{"compound": "Mg4Ag", "space_group": "R-3m", "method": "r2SCAN", "reflectance (450 nm) [%]": 89, "reflectance (550 nm) [%]": 89, "reflectance (633 nm) [%]": 90, "reflectance (650 nm) [%]": 91}
{"compound": "CoGaGe", "space_group": "F-43m", "method": "r2SCAN", "reflectance (450 nm) [%]": 48, "reflectance (550 nm) [%]": 48, "reflectance (633 nm) [%]": 51, "reflectance (650 nm) [%]": 53}
{"compound": "Ta2VW5", "space_group": "I4/mmm", "method": "r2SCAN", "reflectance (450 nm) [%]": 55, "reflectance (550 nm) [%]": 55, "reflectance (633 nm) [%]": 57, "reflectance (650 nm) [%]": 58}
{"compound": "Ni2RhPt", "space_group": "I-4m2", "method": "r2SCAN", "reflectance (450 nm) [%]": 65, "reflectance (550 nm) [%]": 72, "reflectance (633 nm) [%]": 73, "reflectance (650 nm) [%]": 73}
{"compound": "Nb5VRu2", "space_group": "I4/mmm", "method": "r2SCAN", "reflectance (450 nm) [%]": 61, "reflectance (550 nm) [%]": 68, "reflectance (633 nm) [%]": 67, "reflectance (650 nm) [%]": 68}
{"compound": "Fe2Pt3Cu", "space_group": "P4/mmm", "method": "r2SCAN", "reflectance (450 nm) [%]": 61, "reflectance (550 nm) [%]": 61, "reflectance (633 nm) [%]": 62, "reflectance (650 nm) [%]": 62}
{"compound": "CaCuSn3", "space_group": "Cmmm", "method": "r2SCAN", "reflectance (450 nm) [%]": 58, "reflectance (550 nm) [%]": 60, "reflectance (633 nm) [%]": 62, "reflectance (650 nm) [%]": 62}
{"compound": "Zr2Cu2Ga3", "space_group": "Cmcm", "method": "r2SCAN", "reflectance (450 nm) [%]": 47, "reflectance (550 nm) [%]": 51, "reflectance (633 nm) [%]": 55, "reflectance (650 nm) [%]": 55}
{"compound": "CaYSc2S4", "space_group": "P2/m", "method": "r2SCAN", "reflectance (450 nm) [%]": 6, "reflectance (550 nm) [%]": 45, "reflectance (633 nm) [%]": 67, "reflectance (650 nm) [%]": 70}
{"compound": "TiIr5", "space_group": "Cmmm", "method": "r2SCAN", "reflectance (450 nm) [%]": 66, "reflectance (550 nm) [%]": 66, "reflectance (633 nm) [%]": 66, "reflectance (650 nm) [%]": 67}
{"compound": "BaLaB12", "space_group": "P4/mmm", "method": "r2SCAN", "reflectance (450 nm) [%]": 29, "reflectance (550 nm) [%]": 27, "reflectance (633 nm) [%]": 19, "reflectance (650 nm) [%]": 17}
{"compound": "MgMo2Ir3", "space_group": "P4/mmm", "method": "r2SCAN", "reflectance (450 nm) [%]": 61, "reflectance (550 nm) [%]": 64, "reflectance (633 nm) [%]": 62, "reflectance (650 nm) [%]": 62}